Calculated properties

FeCo2Pd (P4mm) was studied in DFT-PBEsol (remark: another spin order may be lower), where its magnetic moment per formula unit equals 6.52 μB.